Calculated properties

Formula	Symmetry	Theory	Unit-cell volume [Å³]	Number of formula units Z
Cd2SnSe3	No. 164	DFT (r2SCAN)	146.2	1